Crystal; Symmetry; Case; Method; Lattice parameter a [angstrom]; Lattice constant b [angstrom]; Unit-cell parameter c [angstrom]; avg. dopant–NN distance (4 neighbors) [angstrom]; Relative change in mean atomic volume [%]
In₃AlAs₂Sb₂; C2; Zn_Al center, 1 in 5; r2SCAN meta-GGA; 8.770; 12.44; 6.208; 2.554; -0.245